DFT results

We ran r²SCAN+rVV10 on rhombohedral Pt₂Se₃Tl (R3̄m, no. 166) and found that its unit cell volume (hexagonal axes, 36 atoms) is 856.1 Å³ and its volume per atom is 23.78 Å³.
When rhombohedral C₂LuTa (R3̄m, no. 166) is calculated with r²SCAN, the unit cell volume (hexagonal axes, Z = 3) is 149.3 Å³ and the volume per atom is 12.44 Å³.
When cubic CdMgSc₄Se₈ (F4̄3m, no. 216) is calculated with GGA-PBEsol, the unit cell volume (56 atoms) is 1380 Å³.
We ran r²SCAN on rocksalt neodymium monosulfide and found that its unit cell volume is 192.4 Å³, its number of formula units Z is 4 and its volume per atom is 24.04 Å³.